Simulation summary

At the r2SCAN+rVV10 level, monoclinic V<sub>3</sub>WSe<sub>8</sub> [No. 8] (evaluated at temperature T = 600 K) shows a median phonon group velocity (heat-carrying modes, κ<sub>max</sub> direction) of 2.2 km/s and a median relaxation time of heat-carrying phonons along the highest-κ direction of 13 ps.
According to r2SCAN+rVV10, BaAu2GeSe3S [P1] (at 300 K) has a median group velocity v<sub>g</sub> of the heat carriers in the most thermally resistive direction of 0.82 km/s and a median lifetime of the phonons responsible for heat conduction along the hardest heat-flow direction of 11 ps.
According to r2SCAN+rVV10, CdAs2 [I4122] (at 300 K) has a median group velocity v<sub>g</sub> of the heat carriers in the most thermally resistive direction of 1.5 km/s and a median lifetime of the phonons responsible for heat conduction along the hardest heat-flow direction of 40 ps.
At the r²SCAN level, monoclinic GdMoN<sub>3</sub> [No. 15] (evaluated at temperature T = 300 K) shows a median group velocity v<sub>g</sub> of the heat carriers in the most thermally resistive direction of 1.8 km/s and a median lifetime of the phonons responsible for heat conduction along the hardest heat-flow direction of 13 ps.
According to r2SCAN+rVV10, InSbS [Cm] (at 600 K) has a median group velocity v<sub>g</sub> of the heat carriers in the most thermally resistive direction of 1.1 km/s and a median lifetime of the phonons responsible for heat conduction along the hardest heat-flow direction of 22 ps.
According to r2SCAN+U, orthorhombic CaNi<sub>2</sub>O<sub>3</sub>(O<sub>2</sub>) [No. 59] (evaluated at temperature T = 600 K) has a median group velocity v<sub>g</sub> of the heat carriers in the most thermally resistive direction of 2.3 km/s and a median lifetime of the phonons responsible for heat conduction along the hardest heat-flow direction of 5.0 ps.
According to r2SCAN+rVV10, rhombohedral NaHoSe<sub>2</sub> [No. 166] (evaluated at temperature T = 300 K) has a median phonon group velocity (heat-carrying modes, κ<sub>max</sub> direction) of 1.4 km/s and a median relaxation time of heat-carrying phonons along the highest-κ direction of 12 ps.
At the r²SCAN level, TlScS2 [P63/mmc] (at 300 K) shows a median phonon group velocity (heat-carrying modes, κ<sub>max</sub> direction) of 2.0 km/s and a median relaxation time of heat-carrying phonons along the highest-κ direction of 1.7 ps.
According to r²SCAN, tetragonal YZnSbO [No. 129] (evaluated at temperature T = 300 K) has a median phonon group velocity (heat-carrying modes, κ<sub>max</sub> direction) of 1.8 km/s and a median relaxation time of heat-carrying phonons along the highest-κ direction of 2.3 ps.
According to r2SCAN+U, rhombohedral MgNi<sub>4</sub>O<sub>8</sub> [No. 166] (evaluated at temperature T = 600 K) has a median group velocity v<sub>g</sub> of the heat carriers in the most thermally resistive direction of 2.6 km/s and a median lifetime of the phonons responsible for heat conduction along the hardest heat-flow direction of 13 ps.
At the r2SCAN+rVV10 level, rhombohedral CrSe<sub>2</sub> [No. 160] (evaluated at temperature T = 600 K) shows a median phonon group velocity (heat-carrying modes, κ<sub>max</sub> direction) of 2.3 km/s and a median relaxation time of heat-carrying phonons along the highest-κ direction of 13 ps.
At the r²SCAN level, hexagonal NaBeSb [No. 194] (evaluated at temperature T = 300 K) shows a median phonon group velocity (heat-carrying modes, κ<sub>max</sub> direction) of 2.3 km/s and a median relaxation time of heat-carrying phonons along the highest-κ direction of 12 ps.
At the r2SCAN+U level, beta-NaMnO<sub>2</sub> (evaluated at temperature T = 300 K) shows a median group velocity v<sub>g</sub> of the heat carriers in the most thermally resistive direction of 3.1 km/s and a median lifetime of the phonons responsible for heat conduction along the hardest heat-flow direction of 11 ps.
At the r2SCAN+rVV10 level, Sc2Te3 [Immm] (at 600 K) shows a median phonon group velocity (heat-carrying modes, κ<sub>max</sub> direction) of 1.7 km/s and a median relaxation time of heat-carrying phonons along the highest-κ direction of 9.7 ps.
At the r²SCAN level, trigonal MgHgS<sub>2</sub> [No. 156] (evaluated at temperature T = 300 K) shows a median group velocity v<sub>g</sub> of the heat carriers in the most thermally resistive direction of 1.9 km/s and a median lifetime of the phonons responsible for heat conduction along the hardest heat-flow direction of 58 ps.
According to r2SCAN+rVV10, orthorhombic K<sub>2</sub>ZnSiSe<sub>4</sub> [No. 70] (evaluated at temperature T = 300 K) has a median phonon group velocity (heat-carrying modes, κ<sub>max</sub> direction) of 1.5 km/s and a median relaxation time of heat-carrying phonons along the highest-κ direction of 1.9 ps.